Calculated properties

r²SCAN+U run on Ce2Ti3O9 (P4/mmm) (remark: the magnetic order is undecided) finished: magnetic moment = 2.00 μB per formula unit
DFT-PBEsol run on tetragonal CrFePt₃Ni₃ (P4̄m2) (remark: another spin order may be lower) finished: total spin moment = 8.01 μB/formula unit
r²SCAN+rVV10 run on Na3TlF6 (R3) finished: magnetic moment = 0.00 μB per formula unit
DFT (LDA) run on monoclinic VSnS₂Se₂ (Pm) (remark: another spin order may be lower) finished: net magnetic moment = 0.7 μB per formula unit
DFT-HSE06 run on AgGaS2 (Pmc21) finished: magnetic moment = 0.00 μB/formula unit
r²SCAN+rVV10 run on Rb3SbBrCl5 (P1) finished: total magnetic moment = 0.00 μB/formula unit
DFT-r2SCAN run on alpha-V2O5 (Pmmn) finished: total spin moment = 0.00 μB/formula unit
DFT-r2SCAN run on cubic TiV₂Al (F4̄3m) finished: magnetic moment per formula unit = 0.1 μB
r²SCAN+rVV10 run on K2Ba2MgHf2O5F6 (P4/nmm) finished: magnetic moment per formula unit = 0.00 μB
r²SCAN+U+rVV10 run on NaCaCrCl6 (P-31c) finished: total magnetic moment = 3.00 μB per formula unit
DFT-PBE run on orthorhombic MnVF₄ (Cmmm) finished: total magnetic moment = 2.00 μB per formula unit
HSE12s run on tetragonal Y₂PdMn₃Ga₄ (P4̄m2) (remark: another spin order may be lower) finished: net moment = 12.87 μB/formula unit
DFT-HSE06 run on monoclinic Cu₂ZnSiSeS₃ (Cm) finished: magnetic moment = 0.00 μB/formula unit
r²SCAN+rVV10 run on orthorhombic TlZnScS₃ (Cmcm) finished: total spin moment = 0.00 μB per formula unit
DFT (LDA) run on hexagonal dicobalt germanide (Co₂Ge) (P6̄2m) (remark: another spin order may be lower) finished: net moment = 1.75 μB/formula unit
HSE06+D3 run on monoclinic PdCrSe₃ (P2/m) (remark: the magnetic order is undecided) finished: magnetic moment = 3.01 μB/formula unit
r²SCAN+SOC run on tetragonal HgFeRh₄Al₂ (P4/mmm) (remark: another spin order may be lower) finished: total spin moment = 4.56 μB/formula unit
r²SCAN+rVV10 run on rhombohedral Li₃LaFeN₃ (R3̄) finished: magnetic moment = 0.00 μB per formula unit
DFT-r2SCAN run on tetragonal Eu₅Nb₄O₁₆(AsO₄) (I4₁/a) (remark: the magnetic order is undecided) finished: total magnetic moment = 0.00 μB per formula unit
revTPSS run on rhombohedral NiAgCu₂ (R3̄m) finished: total magnetic moment = 0.2 μB/formula unit
DFT-r2SCAN run on TiMo2In2C2 (P3m1) finished: net moment m per formula unit = 0.00 Bohr magnetons
DFT-r2SCAN run on Li3PaO4 (Pm-3n) finished: magnetic moment per formula unit = 0.00 μB
DFT-PBEsol run on orthorhombic CaNb₂O₄ (Cmm2) finished: net moment per formula unit = 0.00 μB
PBE+U run on rhombohedral Ag₂NiSe₂O₆ (R3̄m) finished: magnetic moment = 0.00 μB/formula unit